With the study of adsorption in HSE06+D4 (starting from r2SCAN's structures), we obtain for the (112) surface of Li2CuAlP2 in P-4m2 (slab: large) an E_ads of CO (HSE06+D4) of -0.58 eV.